ZnBeMgTe<sub>3</sub> (11-20) (P3m1) (film thickness 8.5 Å) was studied in HISS+SOC, where its theoretical minimum direct band gap equals 3.291 eV.
Within r2SCAN+rVV10, aluminum monotelluride (P6<sub>3</sub>/mmc) is found to have an in-plane (ab) electron effective mass of 0.40 m₀ and a m<sub>e</sub>* along c of 0.56 m₀.
Within HSE06 with spin–orbit coupling, holes in LaSnSbO6 (P312, No. 149) is found to have a S (900 K, doping 1e+18 cm⁻³) of 866 μV/K, a S (900 K, doping 1e+19 cm⁻³) of 668 μV/K, a S (900 K, doping 1e+20 cm⁻³) of 469 μV/K and a S (900 K, doping 1e+21 cm⁻³) of 271 μV/K.
Within DFT (r2SCAN), LaTcSiN (P4/nmm) is found to have an avg. Bader vol. (La) of 20.2 Å^3, an avg. Bader vol. (Tc) of 18.0 Å^3, an avg. Bader vol. (Si) of 12.2 Å^3 and an avg. Bader vol. (N) of 16.6 Å^3.
Arsenic incorporated on the germanium sublattice in Rh<sub>3</sub>La<sub>2</sub>Ge (R-3m) (1/4 substitution) was studied in DFT (r2SCAN), where its substitutional energy equals -0.23 eV.
Within PBEsol+DMFT, cobalt incorporated on the nickel sublattice (next to 11 Ni and 1 P) in Ni<sub>8</sub>P (I4/mmm) (1/24 substitution) is found to have a largest persistent d-electron local moment in the paramagnet of 0.966 μ_B and an instantaneous d-shell moment (maximum over sites) of 1.617 μ_B.
Within r2SCAN+rVV10, Pt<sub>2</sub>Ge<sub>3</sub>(100)/Zr(10-10) is found to have a shortest interatomic distance across the interface of 2.58 Å.
Within DFT (PBEsol), ordered Cd<sub>0.5</sub>Zn<sub>0.5</sub>Te (P4/mmm) is found to have a theoretical density of 7.176 g/cm^3, an average distance from each atom to its closest neighbor of 2.925 Å, an a-axis lattice constant of 4.138 Å, a cell length c of 5.851 Å and a mean distance between the tellurium site and the 6 closest atoms of 2.926 Å.